Calculated properties

When the neutral titanium vacancy in lanthanum dititanate (La2Ti2O7) (space group #36) (lattice site 4a (0 0.34 0.46), μ_Ti at the Ti-rich limit) is calculated with DFT (r2SCAN), the formation energy E_f is 12.95 eV.
When a neutral nitrogen interstitial defect in La8SiGe5 (space group #82) (28-atom supercell, referenced to the pure elements) is calculated with PET-OMat-S (machine-learned potential), the formation energy E_f is -1.42 eV.
We ran rev-vdW-DF2 on the neutral nickel vacancy (5-fold site) in Ni2HfGe2 (space group #129) (40-atom supercell, referenced to the pure elements) (remark: doubtful: it includes the strain energy of another functional's geometry) and found that its formation energy E_f is 0.93 eV.
We ran r²SCAN+D4 on the neutral tellurium vacancy in germanium telluride (GeTe) (space group #62) (Te-rich regime) and found that its formation energy E_f is 1.78 eV.